Simulation summary

Ag5Zn4 (I4/mmm)
functional: r2SCAN
energy above hull: 26 meV/atom
cohesive energy: 2.27 eV/atom
states at Fermi level: 0.24 per eV per atom
unenhanced Sommerfeld coefficient: 5.04 mJ/(mol K²)
density: 9.36 g/cm³

Cs3IrO6Rb2 (C2/m)
functional: r2SCAN
energy above hull: 9 meV/atom
cohesive energy: 3.59 eV/atom
states at Fermi level: 0.47 per eV per atom
unenhanced Sommerfeld coefficient: 13.3 mJ/(mol K²)
density: 5.78 g/cm³
formation energy with spin-orbit coupling: -1.291 eV/atom

PtGe2 (platinum digermanide) (P21/c)
functional: r2SCAN
energy above hull: 18 meV/atom
cohesive energy: 4.80 eV/atom
states at Fermi level: 0.40 per eV per atom
unenhanced Sommerfeld coefficient: 2.82 mJ/(mol K²)
density: 10.26 g/cm³
formation energy with spin-orbit coupling: -0.311 eV/atom

Al2Ni3Si (Cmmm)
functional: r2SCAN
energy above hull: 89 meV/atom
cohesive energy: 4.83 eV/atom
states at Fermi level: 0.35 per eV per atom
unenhanced Sommerfeld coefficient: 4.98 mJ/(mol K²)
density: 6.23 g/cm³

CuPd2Ti (P4/mmm)
functional: r2SCAN
energy above hull: 60 meV/atom
cohesive energy: 4.67 eV/atom
states at Fermi level: 0.44 per eV per atom
unenhanced Sommerfeld coefficient: 4.12 mJ/(mol K²)
density: 9.39 g/cm³

As3GeHf2 (P-4m2)
functional: r2SCAN
energy above hull: 20 meV/atom
cohesive energy: 4.99 eV/atom
states at Fermi level: 0.31 per eV per atom
unenhanced Sommerfeld coefficient: 4.44 mJ/(mol K²)
density: 9.74 g/cm³
formation energy with spin-orbit coupling: -0.785 eV/atom

FeVSe4 (P21/m)
functional: r2SCAN+rVV10
energy above hull: 49 meV/atom
cohesive energy: 3.99 eV/atom
states at Fermi level: 0.30 per eV per atom
unenhanced Sommerfeld coefficient: 4.20 mJ/(mol K²)
density: 5.72 g/cm³

Pr2ErIn3Te6 (C2/m)
functional: r2SCAN+rVV10
remark: 4f levels left out
energy above hull: 45 meV/atom
states at Fermi level: 0.02 per eV per atom
unenhanced Sommerfeld coefficient: 0.6 mJ/(mol K²)
density: 6.26 g/cm³
formation energy with spin-orbit coupling: -1.124 eV/atom

BaCs2Sb2Tl (Pmc21)
functional: r2SCAN+rVV10
energy above hull: 18 meV/atom
cohesive energy: 2.68 eV/atom
states at Fermi level: 0.21 per eV per atom
unenhanced Sommerfeld coefficient: 3.00 mJ/(mol K²)
density: 5.79 g/cm³
formation energy with spin-orbit coupling: -0.726 eV/atom

Ni2Rh3Pt3 (Pmmm)
functional: r2SCAN
energy above hull: 26 meV/atom
cohesive energy: 5.39 eV/atom
states at Fermi level: 1.03 per eV per atom
unenhanced Sommerfeld coefficient: 19.44 mJ/(mol K²)
density: 15.33 g/cm³
formation energy with spin-orbit coupling: -0.054 eV/atom

CaNiRuAs2 (I-4m2)
functional: r2SCAN
energy above hull: 70 meV/atom
cohesive energy: 4.41 eV/atom
states at Fermi level: 0.58 per eV per atom
unenhanced Sommerfeld coefficient: 6.80 mJ/(mol K²)
density: 6.49 g/cm³

GaGe2PtSr (I-4m2)
functional: r2SCAN
energy above hull: 99 meV/atom
cohesive energy: 4.21 eV/atom
states at Fermi level: 0.24 per eV per atom
unenhanced Sommerfeld coefficient: 2.85 mJ/(mol K²)
density: 8.19 g/cm³
formation energy with spin-orbit coupling: -0.575 eV/atom

AgAu3La3 (Imm2)
functional: r2SCAN
energy above hull: 36 meV/atom
cohesive energy: 4.31 eV/atom
states at Fermi level: 0.70 per eV per atom
unenhanced Sommerfeld coefficient: 11.62 mJ/(mol K²)
density: 9.84 g/cm³
formation energy with spin-orbit coupling: -0.773 eV/atom

CaMg9Ni3 (C2/m)
functional: r2SCAN
energy above hull: 66 meV/atom
cohesive energy: 2.47 eV/atom
states at Fermi level: 0.49 per eV per atom
unenhanced Sommerfeld coefficient: 15.1 mJ/(mol K²)
density: 2.90 g/cm³

AlCuGe (F-43m)
functional: r2SCAN
energy above hull: 89 meV/atom
cohesive energy: 3.86 eV/atom
states at Fermi level: 0.23 per eV per atom
unenhanced Sommerfeld coefficient: 1.62 mJ/(mol K²)
density: 5.71 g/cm³

Au2Pd2Zn (I4/mmm)
functional: r2SCAN
energy above hull: 0.0 meV/atom
cohesive energy: 3.63 eV/atom
states at Fermi level: 0.25 per eV per atom
unenhanced Sommerfeld coefficient: 2.95 mJ/(mol K²)
density: 14.36 g/cm³
formation energy with spin-orbit coupling: -0.326 eV/atom

N2Sc2Zr (R-3m)
functional: r2SCAN
energy above hull: 65 meV/atom
cohesive energy: 6.35 eV/atom
states at Fermi level: 0.23 per eV per atom
unenhanced Sommerfeld coefficient: 2.75 mJ/(mol K²)
density: 4.80 g/cm³

BInIr2Rh (P4/mmm)
functional: r2SCAN
energy above hull: 78 meV/atom
cohesive energy: 5.90 eV/atom
states at Fermi level: 0.52 per eV per atom
unenhanced Sommerfeld coefficient: 6.10 mJ/(mol K²)
density: 14.46 g/cm³
formation energy with spin-orbit coupling: -0.225 eV/atom

ZrFe2Al5 (Cmme)
functional: r2SCAN
energy above hull: 67 meV/atom
cohesive energy: 4.48 eV/atom
states at Fermi level: 0.50 per eV per atom
unenhanced Sommerfeld coefficient: 9.36 mJ/(mol K²)
density: 4.70 g/cm³

Co4Ge6Hf (I-42m)
functional: r2SCAN
energy above hull: 80 meV/atom
cohesive energy: 4.57 eV/atom
states at Fermi level: 0.51 per eV per atom
unenhanced Sommerfeld coefficient: 13.2 mJ/(mol K²)
density: 8.77 g/cm³
formation energy with spin-orbit coupling: -0.158 eV/atom

Cu3NiZr8 (P4/mmm)
functional: r2SCAN
energy above hull: 15 meV/atom
cohesive energy: 5.31 eV/atom
states at Fermi level: 0.52 per eV per atom
unenhanced Sommerfeld coefficient: 14.9 mJ/(mol K²)
density: 7.09 g/cm³

Ba2NbO6Pd (Fm-3m)
functional: r2SCAN
energy above hull: 45 meV/atom
cohesive energy: 5.68 eV/atom
states at Fermi level: 0.13 per eV per atom
unenhanced Sommerfeld coefficient: 3.0 mJ/(mol K²)
density: 6.89 g/cm³

BaGePdSi2 (I4mm)
functional: r2SCAN
energy above hull: 54 meV/atom
cohesive energy: 4.39 eV/atom
states at Fermi level: 0.33 per eV per atom
unenhanced Sommerfeld coefficient: 3.95 mJ/(mol K²)
density: 5.99 g/cm³

MnIn4SnS8 (R3m)
functional: r2SCAN
energy above hull: 64 meV/atom
cohesive energy: 3.56 eV/atom
states at Fermi level: 0.08 per eV per atom
unenhanced Sommerfeld coefficient: 2.5 mJ/(mol K²)
density: 4.58 g/cm³
formation energy with spin-orbit coupling: -0.722 eV/atom

MnRh6Ir (P4/mmm)
functional: r2SCAN
energy above hull: 10 meV/atom
cohesive energy: 5.50 eV/atom
states at Fermi level: 0.96 per eV per atom
unenhanced Sommerfeld coefficient: 18.08 mJ/(mol K²)
density: 13.01 g/cm³
formation energy with spin-orbit coupling: -0.127 eV/atom

HoRh3Si2 (P6/mmm)
functional: r2SCAN
energy above hull: 54 meV/atom
states at Fermi level: 0.24 per eV per atom
unenhanced Sommerfeld coefficient: 3.42 mJ/(mol K²)
density: 9.31 g/cm³

Sr2Au3ZnSn4 (P-4m2)
functional: r2SCAN
energy above hull: 0.0 meV/atom
cohesive energy: 3.39 eV/atom
states at Fermi level: 0.33 per eV per atom
unenhanced Sommerfeld coefficient: 7.8 mJ/(mol K²)
density: 8.74 g/cm³
formation energy with spin-orbit coupling: -0.562 eV/atom

Al3C3U (P63/mmc)
functional: r2SCAN
energy above hull: 0.0 meV/atom
cohesive energy: 5.91 eV/atom
states at Fermi level: 0.18 per eV per atom
unenhanced Sommerfeld coefficient: 3.01 mJ/(mol K²)
density: 6.73 g/cm³
formation energy with spin-orbit coupling: -0.332 eV/atom

BIrMgPt (Amm2)
functional: r2SCAN
energy above hull: 75 meV/atom
cohesive energy: 5.71 eV/atom
states at Fermi level: 0.21 per eV per atom
unenhanced Sommerfeld coefficient: 2.00 mJ/(mol K²)
density: 13.34 g/cm³
formation energy with spin-orbit coupling: -0.515 eV/atom

MnSiY2 (Amm2)
functional: r2SCAN
energy above hull: 38 meV/atom
cohesive energy: 4.55 eV/atom
states at Fermi level: 0.73 per eV per atom
unenhanced Sommerfeld coefficient: 6.88 mJ/(mol K²)
density: 4.62 g/cm³

Pd6GaGe (I-42m)
functional: r2SCAN
energy above hull: 15 meV/atom
cohesive energy: 4.37 eV/atom
states at Fermi level: 0.42 per eV per atom
unenhanced Sommerfeld coefficient: 7.92 mJ/(mol K²)
density: 10.95 g/cm³

Ti2CrGa (P4/mmm)
functional: r2SCAN
energy above hull: 66 meV/atom
cohesive energy: 4.20 eV/atom
states at Fermi level: 0.39 per eV per atom
unenhanced Sommerfeld coefficient: 3.68 mJ/(mol K²)
density: 6.09 g/cm³